hexagonal Zr<sub>2</sub>CBi [P6<sub>3</sub>/mmc, No. 194] | r²SCAN | unit cell volume (Z = 2): 150.6 Å³
monoclinic In<sub>2</sub>GaSb<sub>2</sub>As [Cm, No. 8] | MACE-MPA-0+D3(BJ) (machine-learned potential) | unit cell volume: 366.4 Å³ | number of atoms in the cell: 12
B1 aluminium nitride | r2SCAN+D3(BJ) | cell volume (8 atoms): 64.87 Å³
monoclinic MgHgSeTe [Cm, No. 8] | r²SCAN | cell volume V: 247.8 Å³ | number of formula units Z: 2 | volume per atom: 30.97 Å³
cubic HfPdCu<sub>4</sub> [F-43m, No. 216] | GGA-PBEsol | volume of the unit cell: 314.4 Å³ | number of formula units Z: 4
tetragonal MgHfN<sub>2</sub> [I4<sub>1</sub>/amd, No. 141] | GGA-PBEsol | cell volume V: 176.8 Å³ | number of formula units Z: 4
orthorhombic cadmium selenite [Pnma, No. 62] | PET-OMat-S (machine-learned potential) | cell volume (Z = 4): 245.6 Å³ | volume per atom: 12.28 Å³
hexagonal Ag<sub>3</sub>Sn [P6<sub>3</sub>/mmc, No. 194] | MACE-MPA-0 (machine-learned potential) | unit-cell volume (Z = 2): 156.2 Å³
hexagonal Ba<sub>2</sub>O(O<sub>2</sub>) [P6<sub>3</sub>/mmc, No. 194] | r²SCAN | unit cell volume (Z = 2): 199.7 Å³ | volume per atom: 19.97 Å³
triclinic Pb<sub>3</sub>HgS<sub>4</sub> [P1, No. 1] | r²SCAN | cell volume: 423.1 Å³ | number of atoms in the cell: 16 | volume per atom: 26.44 Å³
tetragonal KCd<sub>2</sub>AlO<sub>4</sub> [I-42m, No. 121] | r²SCAN | volume of the conventional unit cell: 230.9 Å³ | number of formula units Z: 2
orthorhombic Ba<sub>4</sub>ZrAgO<sub>8</sub> [Cmmm, No. 65] | r²SCAN | unit-cell volume: 463.4 Å³ | number of atoms in the cell: 28
tetragonal Ba<sub>5</sub>Ga [P4/mmm, No. 123] | r²SCAN | conventional cell volume (6 atoms): 326.7 Å³ | volume per atom: 54.45 Å³
cubic Cs<sub>2</sub>CdHgF<sub>6</sub> [Fm-3m, No. 225] | GGA-PBE | unit cell volume: 787.4 Å³ | number of formula units Z: 4 | volume per atom: 19.68 Å³
AgCaP [P-62m] | GGA-PBEsol | volume of the conventional unit cell (Z = 3): 172.3 Å³
Ir5CoSi2Ge [Pm] | GGA-PBEsol | conventional cell volume: 122.2 Å³ | number of formula units Z: 1
FePO4 [Cmcm] | GGA-PBEsol | cell volume (24 atoms): 258.5 Å³
tetragonal LaAlSi [I4<sub>1</sub>md, No. 109] | r²SCAN | unit cell volume (Z = 4): 275.8 Å³ | volume per atom: 22.98 Å³
Pb2HfSnO6 [Fm-3m] | r²SCAN | unit cell volume (40 atoms): 550.7 Å³
In2B3AsSb4 [R3m] | PET-OMat-S (machine-learned potential) | unit-cell volume (hexagonal axes): 699.8 Å³ | number of atoms in the cell: 30
CoCu [P-6m2] | PW91 | unit cell volume (Z = 1): 23.10 Å³
rhombohedral Ba<sub>4</sub>Se<sub>3</sub> [R-3m, No. 166] | optPBE-vdW | volume of the unit cell (hexagonal axes): 881.7 Å³ | number of formula units Z: 3
orthorhombic C<sub>2</sub>H<sub>6</sub>I<sub>5</sub>SeTa [Cmc2<sub>1</sub>, No. 36] | PET-OMat-S+D3(BJ) (machine-learned potential) | unit cell volume (Z = 4): 1434 Å³ | volume per atom: 23.91 Å³
tetragonal Fe<sub>2</sub>Co<sub>3</sub>Ag<sub>3</sub> [P4mm, No. 99] | GGA-PBEsol | cell volume V (Z = 1): 105.3 Å³ | volume per atom: 13.16 Å³